Calculated properties

## MgZnO2 (R3m)
DFT (LDA) results
volume of the unit cell (hexagonal axes): 275.5 Å³
number of formula units Z: 6

## HfGeZr$_2$O$_8$ (#111)
DFT-PBE results
volume of the unit cell (12 atoms): 131.7 Å³

## CoPt$_8$ (#139)
DFT-PBEsol results
volume of the unit cell: 263.0 Å³
number of formula units Z: 2

## Pt2NiPdSi4 (Pm)
RPBE results
volume of the unit cell: 237.4 Å³
number of atoms in the cell: 16